We ran HSE on Zn₂AsP in #29 and found that its cell volume is 296.5 Å³ and its number of formula units Z is 4.

We ran GGA-PBEsol on CuNiGe₃O₈ in #8 and found that its unit-cell volume is 267.0 Å³, its number of formula units Z is 2 and its volume per atom is 10.27 Å³.